First-principles data

| Formula | Symmetry | Case | Theory | Remark | Result |
|---|---|---|---|---|---|
| Na(C2H5O2N)(NO3) | Cc | holes | r2SCAN + SOC | - | highest power factor over relaxation time (300 K) 8.0 ×10¹⁰ W/(m K² s); highest power factor over relaxation time (600 K) 10 ×10¹⁰ W/(m K² s); highest power factor over relaxation time (900 K) 10 ×10¹⁰ W/(m K² s) |
| Bi2Te3 | P-3m1 | electrons | r2SCAN + SOC | The undoped crystal's own electrons and holes change the coefficient by 10 μV/K or more up to 10¹⁸ per cm³ at 300 K, up to 10¹⁹ at 600 K and up to 10²⁰ at 900 K, and the second set's often at heavier doping and lower temperature too. Those values hang on the gap, and on giving electrons and holes the same relaxation time. r2SCAN usually makes a gap too narrow. HSE06 gives these bands a gap of 0.11 eV | highest power factor over relaxation time (300 K) 4.2 ×10¹⁰ W/(m K² s); highest power factor over relaxation time (600 K) 6.6 ×10¹⁰ W/(m K² s); highest power factor over relaxation time (900 K) 10 ×10¹⁰ W/(m K² s) |
| Ti2Sr3O5F4 | I4/mmm | CB electrons | HSE06 + SOC | - | highest power factor over relaxation time (with a coefficient of at least 100 microvolt per K, 300 K) 6.2 ×10¹⁰ W/(m K² s) |
| Y3Ba2Si2O8F5 | Pba2 | CB electrons | HSE06 + SOC | - | highest power factor over relaxation time (300 K) 3.0 ×10¹⁰ W/(m K² s); highest power factor over relaxation time (600 K) 8.1 ×10¹⁰ W/(m K² s); highest power factor over relaxation time (900 K) 13 ×10¹⁰ W/(m K² s) |
| ZnYCsSe3 | Cmcm | CB electrons | HSE06 + SOC | - | highest power factor over relaxation time (300 K) 7.1 ×10¹⁰ W/(m K² s); highest power factor over relaxation time (600 K) 17 ×10¹⁰ W/(m K² s); highest power factor over relaxation time (900 K) 29 ×10¹⁰ W/(m K² s) |
| y-yttrium pyrosilicate | - | p-type carriers | r2SCAN + SOC | - | highest power factor over relaxation time (300 K) 7.1 ×10¹⁰ W/(m K² s); highest power factor over relaxation time (600 K) 12 ×10¹⁰ W/(m K² s) |
| Sr3Li4Ge2N6 | C2/m | p-type carriers | r2SCAN + SOC | - | highest power factor over relaxation time (300 K) 13 ×10¹⁰ W/(m K² s); highest power factor over relaxation time (600 K) 27 ×10¹⁰ W/(m K² s); highest power factor over relaxation time (900 K) 39 ×10¹⁰ W/(m K² s) |
| Zr3Ba4S10 | I4/mmm | p-type carriers | r2SCAN + SOC | The undoped crystal's own electrons and holes change the coefficient by 10 μV/K or more up to 10¹⁸ per cm³ at 600 K and up to 10¹⁹ at 900 K, and the second set's often at heavier doping and lower temperature too. Those values, of which some even have their sign reversed, hang on the gap, and on giving electrons and holes the same relaxation time. r2SCAN usually makes a gap too narrow. HSE06 gives these bands a gap of 1.18 eV | highest power factor over relaxation time (300 K) 15 ×10¹⁰ W/(m K² s); highest power factor over relaxation time (600 K) 28 ×10¹⁰ W/(m K² s); highest power factor over relaxation time (900 K) 41 ×10¹⁰ W/(m K² s) |
| LaBa2SbO6 | C2/m | CB electrons | r2SCAN + SOC | - | highest power factor over relaxation time (with a coefficient of at least 100 microvolt per K, 300 K) 5.4 ×10¹⁰ W/(m K² s) |
| Na3AlH6 | P21/c | electrons | HSE06 + SOC | - | highest power factor over relaxation time (300 K) 2.7 ×10¹⁰ W/(m K² s); highest power factor over relaxation time (600 K) 9.1 ×10¹⁰ W/(m K² s); highest power factor over relaxation time (900 K) 23 ×10¹⁰ W/(m K² s) |
| HfSiO4 | I41/amd | holes | r2SCAN + SOC | - | highest power factor over relaxation time (with a coefficient of at least 100 microvolt per K, 300 K) 9.1 ×10¹⁰ W/(m K² s) |
| Ru5Ta3B2 | P4/mbm | CB electrons | r2SCAN + SOC | The undoped crystal's own electrons and holes change the coefficient by 10 μV/K or more up to 10²¹ per cm³ at 300 K, up to 10²¹ at 600 K and up to 10²¹ at 900 K, and the second set's often at heavier doping and lower temperature too. Those values hang on the overlap, and on giving electrons and holes the same relaxation time. r2SCAN can close a real gap. HSE06 gives these bands no gap | highest power factor over relaxation time (300 K) 0.11 ×10¹⁰ W/(m K² s); highest power factor over relaxation time (600 K) 0.46 ×10¹⁰ W/(m K² s); highest power factor over relaxation time (900 K) 1.6 ×10¹⁰ W/(m K² s) |
| Li5NBr2 | Immm | CB electrons | r2SCAN + SOC | - | highest power factor over relaxation time (300 K) 3.3 ×10¹⁰ W/(m K² s); highest power factor over relaxation time (600 K) 13 ×10¹⁰ W/(m K² s); highest power factor over relaxation time (900 K) 27 ×10¹⁰ W/(m K² s) |
| MgRbBO3 | P213 | CB electrons | HSE06 + SOC | - | highest power factor over relaxation time (300 K) 2.9 ×10¹⁰ W/(m K² s); highest power factor over relaxation time (600 K) 8.2 ×10¹⁰ W/(m K² s); highest power factor over relaxation time (900 K) 15 ×10¹⁰ W/(m K² s) |
| SnLa3O6 | Cmc21 | p-type carriers | r2SCAN + SOC | The undoped crystal's own electrons and holes change the coefficient by 10 μV/K or more up to 10²⁰ per cm³ at 300 K, up to 10²⁰ at 600 K and up to 10²¹ at 900 K, and the second set's often at heavier doping and lower temperature too. Those values, of which some even have their sign reversed, hang on the overlap, and on giving electrons and holes the same relaxation time. r2SCAN can close a real gap. HSE06 gives these bands no gap | highest power factor over relaxation time (300 K) 0.84 ×10¹⁰ W/(m K² s); highest power factor over relaxation time (600 K) 0.094 ×10¹⁰ W/(m K² s); highest power factor over relaxation time (900 K) 0.022 ×10¹⁰ W/(m K² s) |
| SnIn5Sb3Te | P1 | p-type carriers | r2SCAN + SOC | The undoped crystal's own electrons and holes change the coefficient by 10 μV/K or more up to 10¹⁹ per cm³ at 300 K, up to 10¹⁹ at 600 K and up to 10²⁰ at 900 K, and the second set's often at heavier doping and lower temperature too. Those values, of which some even have their sign reversed, hang on the gap, and on giving electrons and holes the same relaxation time. r2SCAN usually makes a gap too narrow. HSE06 gives these bands a gap of 0.12 eV | highest power factor over relaxation time (300 K) 4.3 ×10¹⁰ W/(m K² s); highest power factor over relaxation time (600 K) 14 ×10¹⁰ W/(m K² s); highest power factor over relaxation time (900 K) 27 ×10¹⁰ W/(m K² s) |